Simulation summary

Formula, Symmetry, Theory, Remark, Result
"amorphous Si41C31N13H15 (at.%, density 2.603 g/cm³)", -, r2SCAN+rVV10, a learned potential made the glass, E 232.481 GPa; average bond distance 1.880 angstrom; formation energy -0.172 eV/atom; calculated pressure -5.687 GPa
amorphous B39H33C28 at 1.824 g/cm³, -, r2SCAN+rVV10, a learned potential made the glass, E 150.533 GPa; average CN 4.497; average bond distance 1.674 angstrom; formation energy 0.143 eV/atom; calculated pressure 2.065 GPa
rutile niobium(IV) oxide, -, DFT (r2SCAN), -, E 268 GPa
amorphous Si57H43 at 1.769 g/cm³, -, r2SCAN+rVV10, a learned potential made the glass, E 46.652 GPa; average CN 3.988; average bond distance 2.343 angstrom; formation energy 0.156 eV/atom; calculated pressure 0.817 GPa
"amorphous B55C35H10 (at.%, density 2.735 g/cm³)", -, r2SCAN+rVV10, a learned potential made the glass, E 455 GPa; average CN 4.93; average bond distance 1.661 angstrom; formation energy 0.376 eV/atom; calculated pressure 22 GPa
amorphous Si75N25 (density 2.422 g/cm³), -, r2SCAN+rVV10, a learned potential made the glass, E 140 GPa; average CN 3.72; average bond distance 2.122 angstrom; formation energy -0.267 eV/atom; calculated pressure -2.1 GPa
NaSrAs, P-62m, hybrid DFT (HSE06), -, E 68.1 GPa; shear modulus 29 GPa; bulk modulus of elasticity 37 GPa; universal elastic anisotropy index A^U 0.040
"amorphous Si22C42H36 (at.%, density 2.080 g/cm³)", -, r2SCAN+rVV10, a learned potential made the glass, E 134.033 GPa; average bond distance 1.829 angstrom; formation energy 0.059 eV/atom; calculated pressure -0.439 GPa
amorphous B18C64N18 (density 2.309 g/cm³), -, r2SCAN+rVV10, a learned potential made the glass, E 246 GPa; average CN 3.03; average bond distance 1.444 angstrom; formation energy 0.159 eV/atom; calculated pressure 4.6 GPa